{"formula": "BaAu2In2", "sg": "I4/mmm", "xc": "PET-OMAD-S (machine-learned potential)", "conventional cell volume (Z = 2) [Å³]": 254.8}
{"formula": "LiPH2S2", "sg": "C2/m", "xc": "r²SCAN+D4", "conventional cell volume (24 atoms) [Å³]": 396.5, "volume per atom [Å³]": 16.52}